Q: What does r2SCAN+rVV10 give for KHgSbTe3 (Cmc21)?
A: The unit cell volume (24 atoms) is 799.4 Å³ and the volume per atom is 33.31 Å³.

Q: What does optB88-vdW give for VMoN2 (P312)?
A: The unit cell volume (12 atoms) is 113.2 Å³.

Q: What does DFT (r2SCAN) give for Na2Zn(CO3)2 (R-3m)?
A: The cell volume V (hexagonal axes, 33 atoms) is 350.8 Å³.

Task: estimate the r2SCAN+SOC result for CsCaLaCl6 (P312).
Answer: volume of the unit cell 345.9 Å³ and number of atoms in the cell 9

Task: estimate the DFT (r2SCAN) result for MgScCu2 (Fm-3m).
Answer: unit cell volume (Z = 4) 255.7 Å³

Q: What does DFT (r2SCAN) give for Pb2RuTaO6 (P4/mmm)?
A: The unit-cell volume (10 atoms) is 129.7 Å³ and the volume per atom is 12.97 Å³.

Task: estimate the DFT (LDA) result for CsSrBiBr6 (P312) (remark: doubtful: it relaxed to a cell whose proportions differ from the given one's by over 8%).
Answer: volume of the unit cell 352.1 Å³ and number of atoms in the cell 9

Task: estimate the DFT (r2SCAN) result for Na2PdH4 (I4/mmm).
Answer: cell volume (Z = 2) 181.0 Å³

Q: What does DFT (r2SCAN) give for Nb (Im-3m)?
A: The cell volume (2 atoms) is 36.02 Å³ and the volume per atom is 18.01 Å³.

Task: estimate the r2SCAN+rVV10 result for NiAu2Zn (I-4m2).
Answer: unit-cell volume 117.0 Å³ and number of formula units Z 2

Task: estimate the DFT (r2SCAN) result for Cd5STe4 (Imm2).
Answer: conventional cell volume 660.5 Å³ and number of atoms in the cell 20

Task: estimate the DFT (r2SCAN) result for Ga3VO7 (R3m).
Answer: unit cell volume (hexagonal axes, 33 atoms) 391.8 Å³ and volume per atom 11.87 Å³

Q: What does DFT (r2SCAN) give for MgZnIn (F-43m)?
A: The unit cell volume is 258.7 Å³ and the number of atoms in the cell is 12.

Task: estimate the DFT (r2SCAN) result for V6RuIr5 (Cmmm).
Answer: unit cell volume 329.0 Å³ and number of formula units Z 2

Q: What does SevenNet-0 (machine-learned potential) give for NiRu3Si8 (Pm-3m)?
A: The cell volume V is 177.6 Å³ and the number of atoms in the cell is 12.

Q: What does r2SCAN+rVV10 give for CaHg4 (I4/m)?
A: The unit cell volume (10 atoms) is 239.5 Å³ and the volume per atom is 23.95 Å³.

Q: What does DFT-PBEsol give for In3Ga2BN6 (P3m1)?
A: The conventional cell volume (Z = 1) is 150.1 Å³.

Task: estimate the HSE06+D3 result for AlGaSnI6 (R3).
Answer: unit-cell volume (hexagonal axes) 1169 Å³ and number of formula units Z 3

Q: What does DFT-PBE give for Sr2Zr2O3Se3 (Pmmm)?
A: The cell volume (10 atoms) is 217.1 Å³ and the volume per atom is 21.71 Å³.

Q: What does hybrid DFT (HSE06) give for Zr2SnO5 (Iba2)?
A: The cell volume V (64 atoms) is 866.6 Å³.

Task: estimate the DFT-PBEsol result for SrMg2Bi2 (I4/mmm).
Answer: unit cell volume 302.4 Å³ and number of formula units Z 2

Task: estimate the LAK result for MnSe (manganese(II) selenide) (R-3m).
Answer: volume of the unit cell (hexagonal axes, 6 atoms) 125.2 Å³ and volume per atom 20.87 Å³

Q: What does GFN1-xTB (tight binding) give for face-centered cubic titanium?
A: The unit cell volume is 73.47 Å³ and the number of atoms in the cell is 4.

Q: What does DFT (r2SCAN) give for Sr2PdSn3 (Cm)?
A: The cell volume is 332.2 Å³, the number of atoms in the cell is 12 and the volume per atom is 27.68 Å³.

Task: estimate the DFT-PBEsol result for Zr2MoPt (Fm-3m).
Answer: cell volume (Z = 4) 284.8 Å³

Q: What does DFT (r2SCAN) give for Ag3GeO4 (P-43n)?
A: The unit cell volume (16 atoms) is 219.0 Å³.

Q: What does DFT (r2SCAN) give for BaAlGe (P-6m2)?
A: The volume of the conventional unit cell is 85.45 Å³ and the number of formula units Z is 1.

Task: estimate the r2SCAN+D3(BJ) result for CsNbCl6 (cesium hexachloroniobate(V)) (R-3m).
Answer: unit cell volume (hexagonal axes, Z = 3) 751.6 Å³

Q: What does DFT (r2SCAN) give for Hf2ReMn3 (R-3m)?
A: The cell volume V (hexagonal axes) is 275.1 Å³, the number of formula units Z is 3 and the volume per atom is 15.28 Å³.

Task: estimate the PET-OMat-S (machine-learned potential) result for Hf2Ti2NbN5 (R3m).
Answer: unit cell volume (hexagonal axes) 321.9 Å³ and number of formula units Z 3

Task: estimate the HSE06+D3 result for W3O8(SO4) (P1).
Answer: cell volume V (Z = 2) 408.3 Å³

Q: What does PBE+D3(BJ) give for ε-gallium(II) selenide?
A: The unit cell volume (8 atoms) is 195.4 Å³.